Simulation summary

Crystal; Symmetry; Case; Functional; Remark; Result
Mg2SiO4; Fd-3m; Mo substituting for Si, 1 in 8; PBEsol+SOC; -; "net spin moment of the cell 2 μB; largest spin moment on one atom 1.548 μB; largest orbital moment on one atom, in size 0.105 μB"
wurtzite AlN; P63mc; Si on Al's site next to Si on Al's site; HSE06 hybrid DFT; -; "metastable transition level above valence band (+2/+1) 5.06 eV; metastable transition level below conduction band (+2/+1) 0.54 eV; metastable transition level above valence band (+1/0) 4.58 eV; metastable transition level below conduction band (+1/0) 1.02 eV"
rhombohedral LaAlO3(11-20) deposited on CuGaSe2(110), coincidence cell 2; -; -; r2SCAN+rVV10 with HSE06 band edges; -; "valence offset (film less substrate) -3.27 eV; conduction offset (film less substrate) 0.612 eV"
cubic Y2O3; Ia-3; N on O's site next to interstitial H; HSE06 hybrid DFT; -; "binding energy (positive if they attract) (N_O(+3) + H_i(+1) → N_O–H_i(+4)) -0.64 eV; binding energy (positive if they attract) (N_O(+2) + H_i(+1) → N_O–H_i(+3)) -0.40 eV; binding energy (positive if they attract) (N_O(-1) + H_i(+1) → N_O–H_i(0)) 1.85 eV; binding energy (positive if they attract) (N_O(-1) + H_i(-1) → N_O–H_i(-2)) -0.24 eV"
strontium gallium tantalate (Sr2GaTaO6); #87; at T = 300 K; r2SCAN meta-GGA; -; "isochoric heat capacity 2.71 MJ/(m³ K); cubic forces at classical thermal displacements percent of harmonic 13"
LiBiPt2O4; P4/nmm; -; r2SCAN meta-GGA; -; "energy above hull 0.0 meV/atom; cohesive energy 4.46 eV/atom; density 10.7 g/cm³; formation energy with spin-orbit coupling -1.089 eV/atom"
NiAs-type NbS; P63/mmc; +3% biaxial strain in the (10-10) plane; HISS; without LO-TO splitting; highest zone-center phonon frequency 362 cm⁻¹
ZnCu2SiSe3S; #8; electron transport; r2SCAN + SOC; -; "Seebeck coefficient at 900 K (doping 1e+18 per cm³) -432 μV/K; Seebeck coefficient at 900 K (doping 1e+19 per cm³) -251 μV/K; Seebeck coefficient at 900 K (doping 1e+20 per cm³) -140 μV/K"